DFT results

GGA-PBEsol predicts that Ge3Si2C (No. 156) has an elastic constant C33 of 218.9 GPa, an elastic constant C44 of 54.93 GPa, a Poisson's ratio (Hill average) of 0.242, a Vickers hardness (empirical estimate) of 8.681 GPa, a longitudinal speed of sound in a polycrystal of 6.231 km/s and a transverse speed of sound in a polycrystal of 3.636 km/s.

GGA-PBEsol predicts that TaNa3SeTe3 (No. 160) has an elastic constant C33 of 34.36 GPa, an elastic constant C44 of 5.98 GPa, a Poisson's ratio (Hill average) of 0.369, a longitudinal speed of sound in a polycrystal of 2.316 km/s, a transverse speed of sound in a polycrystal of 1.055 km/s and an elastic Debye temperature of 114.5 K.

GGA-PBEsol predicts that intermetallic Ti4Mo3 (No. 166) has an elastic constant C33 of 212.2 GPa, an elastic constant C44 of 49.77 GPa, a Poisson's ratio (Hill average) of 0.392, a longitudinal speed of sound in a polycrystal of 5.631 km/s, a transverse speed of sound in a polycrystal of 2.378 km/s and an elastic Debye temperature of 320.5 K.

r2SCAN meta-GGA predicts that the scandium silver telluride ScAgTe2 (No. 164) has an elastic constant C33 of 85.00 GPa, an elastic constant C44 of 16.86 GPa, a Poisson's ratio (Hill average) of 0.338, a longitudinal speed of sound in a polycrystal of 3.617 km/s, a transverse speed of sound in a polycrystal of 1.789 km/s and an elastic Debye temperature of 200.5 K.